{"formula": "TiVPt₂", "sg": "P4/mmm, no. 123", "xc": "r2SCAN", "DOS(E_F) [per eV per atom]": 0.51}
{"formula": "zinc iron oxide (ZnFe₂O₄)", "sg": "P3m1, no. 156", "xc": "r2SCAN+U shifted to the HSE06 gap", "calculated absorption onset relative to the band gap [eV]": 0.47, "direct absorption onset at α = 10 μm⁻¹ [eV]": 3.65, "direct absorption coefficient at 589 nm [per μm]": 0.00, "ideal solar cell efficiency for a 0.5 μm thick absorber with direct absorption only [%]": 3.2}
{"formula": "barium digermanate (BaGe₂O₅)", "sg": "Cmce, no. 64", "case": "germanium vacancy (V_Ge), site 8f at 0 -0.0 0.36, in the growth that favours it most", "xc": "r2SCAN with HSE06 band edges", "formation energy E_f of the defect with charge +2 for a Fermi level at the top of the valence band [eV]": 2.06, "formation energy E_f of the defect with charge +1 for a Fermi level at the top of the valence band [eV]": 3.03, "formation energy E_f of the defect with charge 0 for a Fermi level at the top of the valence band [eV]": 4.70, "formation energy E_f of the defect with charge -1 for a Fermi level at the top of the valence band [eV]": 6.95, "formation energy E_f of the defect with charge -2 for a Fermi level at the top of the valence band [eV]": 9.35, "formation energy E_f of the defect with charge -3 for a Fermi level at the top of the valence band [eV]": 11.92}
{"formula": "double perovskite Ca₂InSbO₆", "case": "at 600 K", "xc": "r2SCAN", "upper cut-off frequency enclosing 50% of the integrated spectral thermal conductivity κ(ω) [cm⁻¹]": 66, "upper cut-off frequency enclosing 90% of the integrated spectral thermal conductivity κ(ω) [cm⁻¹]": 297}
{"formula": "Ca₃Pd₂Al₃", "sg": "Pnma, no. 62", "xc": "r2SCAN", "average volume of calcium atoms by Bader partitioning [Å3]": 15.0, "average volume of palladium atoms by Bader partitioning [Å3]": 35.9, "average volume of aluminum atoms by Bader partitioning [Å3]": 21.5}
{"formula": "SrPdZn", "sg": "Pnma", "xc": "r2SCAN", "upper limit of the phonon spectrum [cm⁻¹]": 167, "arithmetic mean of the phonon frequencies [cm⁻¹]": 106, "Debye temperature θ_D from the average phonon frequency [K]": 203, "largest phonon DOS gap [cm⁻¹]": 0, "zero-point vibrational energy [meV per atom]": 19.7, "heat capacity per unit mass at constant volume and 298 K [J/(g K)]": 0.282}
{"formula": "Rb2SeBr4", "sg": "I4/mmm", "case": "+2% biaxial strain in the (110) plane", "xc": "HSE06", "calculated bandgap [eV]": 2.90}
{"formula": "copper aluminium ditelluride (CuAlTe₂)", "sg": "Pm, no. 6", "xc": "MS1", "effective mass of electrons [mₑ]": 0.35}